DFT results

crystal	system	theory	ξ0 (clean limit, r2SCAN + any SOC correction) [nm]	λ × mean-squared phonon energy from r2SCAN (SOC correction included, if any) [meV²]
Hf2PbC MAX phase	spin-orbit: if heavy	Eliashberg theory (on r2SCAN's linear response, with PBEsol's spin-orbit correction)	1848	317